First-principles data

| Crystal | Space group | Functional | Result |
|---|---|---|---|
| Sc₂InAgSe₄ | No. 10 | SG4 | volume of the unit cell 178.9 Å³; number of formula units Z 1 |
| Ba2ZnMoO6 | Fm-3m | PET-OMat-S (machine-learned potential) | unit cell volume (Z = 4) 553.4 Å³ |